First-principles data

According to PBEsol, Ta2KCsO6 [No. 225] (remark: doubtful: the cell and its end members may not have kept one structure) has a mixing enthalpy with respect to Pm-3m KTaO3 and Pm-3m CsTaO3 of 12.55 meV/atom.